Simulation summary

Formula & Symmetry & Functional & Remark & Result \\
\hline
MnFe$_{3}$(PO$_{4}$)$_{4}$ & Pc, no. 7 & r2SCAN+U & - & highest spin moment in any atom-centred sphere 3.97 Bohr magnetons; average spin splitting in the highest 1 eV of occupied states 0.009 eV; avg. spin splitting (CBM to CBM + 1 eV) 0.002 eV; E(best non-AM order) − E(best AM order) 0.2 meV per magnetic atom \\
InGeF$_{7}$ & P2$_{1}$, no. 4 & r²SCAN & signs depend on the cell's orientation & electro-optic tensor element r$_{61}$ -0.41 pm/V; electro-optic tensor element r$_{32}$ 0.23 pm/V; electro-optic tensor element r$_{41}$ -0.11 pm/V; electro-optic tensor element r$_{12}$ 0.09 pm/V; electro-optic tensor element r$_{63}$ 0.08 pm/V; electro-optic tensor element r$_{52}$ -0.03 pm/V \\
Nb5GaGe2 & I4/mcm & r²SCAN & - & average atomic basin volume of niobium from Bader analysis 15.8 Å3; average atomic basin volume of gallium from Bader analysis 16.2 Å3; average atomic basin volume of germanium from Bader analysis 19.2 Å3 \\
Ca(BF4)2 & C2/c & r²SCAN & - & average atomic basin volume of calcium from Bader analysis 11.6 Å3; average atomic basin volume of boron from Bader analysis 1.0 Å3; average atomic basin volume of fluorine from Bader analysis 15.3 Å3 \\
C$_{18}$H$_{15}$BrF$_{3}$NO & P1, no. 1 & r2SCAN+rVV10 & - & distance to the convex hull 237 meV per atom; energy of cohesion 5.01 eV atom⁻¹; density 1.68 g/cm³ \\
tetragonal NdFe4B4 & P4_2/n & r²SCAN & - & electronic density of states at the Fermi level N(E$_{F}$) 0.42 per eV per atom \\
4H-tin diselenide & - & r2SCAN + SOC & The undoped crystal's own electrons and holes change the coefficient by 10 μV/K or more up to 10¹⁸ per cm³ at 600 K and up to 10¹⁹ at 900 K, and the second set's often at heavier doping and lower temperature too. Those values, of which some even have their sign reversed, hang on the gap, and on giving electrons and holes the same relaxation time. r2SCAN usually makes a gap too narrow. HSE06 gives these bands a gap of 1.03 eV & ratio of a-axis electrical conductivity to relaxation time at 600 K without doping 0.019 ×10¹⁸ per Ω m s; ratio of a-axis electrical conductivity to relaxation time at 900 K without doping 0.34 ×10¹⁸ per Ω m s; relaxation-time-normalized electrical conductivity of the undoped crystal parallel to the c axis at 600 K 0.017 ×10¹⁸ per Ω m s; relaxation-time-normalized electrical conductivity of the undoped crystal parallel to the c axis at 900 K 0.26 ×10¹⁸ per Ω m s \\
Ta$_{4}$MoOSe$_{9}$ & R3m, no. 160 & r2SCAN+rVV10 & - & current spin polarisation P -25 % \\